First-principles data

crystal & symmetry & case & functional & result \\
\hline
Fe$_{7}$Ni$_{3}$ & #12 & uniaxial strain ∥ [001]: +1% & PBEsol+DMFT & electronic heat capacity coefficient γ 204.3 mJ/(mol K²) \\
C$_{2}$NbTa & #166 & - & r²SCAN, harmonic, at constant volume & harmonic heat capacity at 298 K by r2SCAN 73.6 J/(mol K) \\
Ga$_{4}$ScY & #71 & - & r²SCAN & energy above hull 40 meV/atom; cohesive energy 3.91 eV/atom; states at Fermi level 0.40 per eV per atom; unenhanced Sommerfeld coefficient 5.58 mJ/(mol K²); density 5.80 g/cm³ \\
Co$_{10}$HfY & #47 & - & r²SCAN & energy above hull 53 meV/atom; cohesive energy 4.89 eV/atom; states at Fermi level 0.75 per eV per atom; unenhanced Sommerfeld coefficient 21.2 mJ/(mol K²); density 8.93 g/cm³; formation energy with spin-orbit coupling -0.083 eV/atom \\
Ba2ZrSnO6 & I4/m & - & PET-OMAD-S (machine-learned potential) & entropy at 298.15 K 249.5 J/(mol K) \\
Fe$_{2}$O$_{9}$Sr$_{3}$Ti & #123 & - & r²SCAN+U & energy above hull 5 meV/atom; states at Fermi level 0.07 per eV per atom; unenhanced Sommerfeld coefficient 2.4 mJ/(mol K²); density 5.40 g/cm³ \\
CaTeO3 & P21 & - & r²SCAN, harmonic & ratio of the lowest phonon gap's upper edge to its lower (1 if there is no gap) by r2SCAN 1.5; zero-point energy by r2SCAN 59.5 meV per atom; vibrational entropy at 298 K by r2SCAN 122.5 J/(mol K) \\
CrTa$_{3}$ & #123 & - & PBEsol+DMFT & electronic heat capacity coefficient γ 14.760 mJ/(mol K²) \\